Computed values

Zn2WO4 (space group C2/c)
functional: derived from AMSET without the carriers' screening of phonons (r2SCAN's bands fitted to HSE06's, with spin-orbit coupling), and from the phonons' Boltzmann equation (r2SCAN+U)
ZT_max (n-type, T = 900 K, κ_ph scaled from 300 K): 0.421